Tm₃Cu₃Sb₄ (I-43d)
functional: r2SCAN
remark: 4f moments left out
total magnetic moment per formula unit: 0.00 μB

CrNbSe₄ (P2/m)
functional: r²SCAN+rVV10
total magnetic moment per formula unit: 0.00 μB

Hf3Ta2Ge3 (P63/mcm)
functional: r2SCAN
total magnetic moment per formula unit: 0.00 μB

RbScMnCl₆ (P312)
functional: r²SCAN+rVV10
remark: another spin order may be lower
total magnetic moment per formula unit: 5.00 μB

ThTe (Fm-3m)
functional: r2SCAN
total magnetic moment per formula unit: 0.00 μB

Co₂Pd₂Pt (P4/mmm)
functional: r2SCAN
total magnetic moment per formula unit: 5.18 μB

VS (I4₁md)
functional: PBE
total magnetic moment per formula unit: 0.00 μB

Nb3Ga (P42/n)
functional: r2SCAN
total magnetic moment per formula unit: 0.00 μB